First-principles data

Crystal & Symmetry & Method & Result \\
\hline
TaNb2C2 & C2/m & HSE06 & volume of the unit cell (10 atoms) 127.2 Å³ \\
ilmenite-type ZnSnO$_{3}$ & R-3, rhombohedral & PBE & volume of the unit cell (hexagonal axes, Z = 6) 357.6 Å³ \\
Ti$_{2}$ZnN & Cmcm, orthorhombic & WC & volume of the unit cell 198.2 Å³; number of atoms in the cell 16; volume per atom 12.39 Å³ \\
Li$_{4}$NCl & R-3m, rhombohedral & WC & volume of the unit cell (hexagonal axes, 18 atoms) 228.2 Å³ \\
NbW3Se8 & Pmm2 & r2SCAN+D3(BJ) & volume of the unit cell 250.1 Å³; number of atoms in the cell 12 \\
CdHBr & P1, triclinic & PET-OMat-S (machine-learned potential) & volume of the unit cell (Z = 2) 179.1 Å³ \\
RhNi$_{3}$ & P6$_{3}$/mmc, hexagonal & PBEsol & volume of the unit cell 91.10 Å³; number of atoms in the cell 8; volume per atom 11.39 Å³ \\
CuAuBe2 & P4/mmm & r2SCAN & volume of the unit cell 44.80 Å³; number of atoms in the cell 4; volume per atom 11.20 Å³ \\
Li$_{3}$In$_{2}$Sn & P-3m1, trigonal & r2SCAN & volume of the unit cell (6 atoms) 117.1 Å³; volume per atom 19.52 Å³ \\
NaBiZr$_{2}$O$_{6}$ & R3, rhombohedral & MACE-MPA-0 (machine-learned potential) & volume of the unit cell (hexagonal axes, 30 atoms) 426.8 Å³; volume per atom 14.23 Å³ \\
ordered In$_{0.5}$Al$_{0.5}$As & Pmn2$_{1}$, orthorhombic & SevenNet-l3i5+D3(BJ) (machine-learned potential) & volume of the unit cell 205.0 Å³; number of atoms in the cell 8 \\
NiPt$_{3}$Si$_{4}$ & Pm, monoclinic & SevenNet-0 (machine-learned potential) & volume of the unit cell 116.8 Å³; number of formula units Z 1 \\